Calculated properties

We ran r2SCAN+rVV10 on Na3Ce2ThSe6 (C2/m) and found that its magnitude of the spin contribution to the cerium magnetic moment in the presence of SOC is 1.11 μB.